Computed values

When the strontium zinc oxide SrZnO2 in Pnma is calculated with vdW-DF-cx (remark: doubtful: it includes the strain energy of another functional's geometry), the formation energy per atom is -2.26 eV per atom. We ran r²SCAN on ordered In0.5Al0.5P0.5As0.5 in P-4m2 and found that its unit-cell parameter a is 4.088 Å and its cell parameter along the c axis is 11.58 Å. We ran r²SCAN on Bi2O2Te in I4/mmm and found that its frequency of the lowest Γ-point optical mode (negative values denote imaginary frequencies) is 20.55 1/cm. We ran r²SCAN on the Sc-Cu-Ag compound Sc2CuAg in P4/mmm and found that its real permittivity ε′ at 633 nm is -2.4 and its optical dielectric constant (imaginary part, 633 nm) is 6.7. When CoFe8Pt3 in P2/m is calculated with EAM (force field), the cell volume per atom is 11.9 Å^3/atom. When a neutral silicon-site vacancy (V_Si) in cobalt aluminum silicide Co3Al3Si4 in Im-3m (Si-rich) is calculated with r²SCAN, the formation energy of the unrelaxed defect is 2.47 eV and the change in total magnetic moment is 0.0 μB. We ran HSE06 on the thorium platinum germanide ThPt2Ge2 in P4/nmm and found that its theoretical band gap is 0.00 eV. We ran r2SCAN+rVV10 on LuOAt in P4/nmm and found that its average QTAIM atomic volume of Lu is 13.4 Å³, its average QTAIM atomic volume of O is 12.5 Å³ and its average QTAIM atomic volume of At is 45.3 Å³. We ran HSE06 on GaP(110) on top of CuBr(110) (remark: not checked against measurements) and found that its VBO (GaP relative to CuBr) is -0.10 eV and its CBO (GaP relative to CuBr) is -0.06 eV. When the barium iridium gallium phosphide BaIr2GaP in I4mm is calculated with r²SCAN, the reflectance at 450 nm is 40 %, the reflectance at 550 nm is 41 %, the reflectance at 633 nm is 49 % and the reflectance at 650 nm is 50 %. When Ba4AsNI2 in P2/m is calculated with r2SCAN+SOC, the r²SCAN bandgap including SOC is 1.18 eV. When the tin antimonide Sn3Sb in P4/mmm is calculated with r2SCAN+rVV10, the number of 5s electrons per tin atom in filled states is 1.5, the DOS-weighted average of E − EF over occupied Sn 5s states is -6.94 eV, the number of 5p electrons per tin atom in filled states is 2.4, the DOS-weighted average of E − EF over occupied Sn 5p states is -3.13 eV, the number of 5s electrons per antimony atom in filled states is 1.7 and the DOS-weighted average of E − EF over occupied Sb 5s states is -9.13 eV.